monoclinic Ag$_{2}$F$_{8}$Ni (P2$_{1}$/c, monoclinic)
functional: r2SCAN+U shifted to the HSE06 gap
n(0): 1.97
electronic contribution to the dielectric constant: 3.87
optical constant n at 589 nm: 2.21
long-wavelength birefringence: 0.528
refractive-index anisotropy at 589 nm: 0.727
direct-transition absorption onset at α = 1 × 10⁴ cm⁻¹: 2.31 eV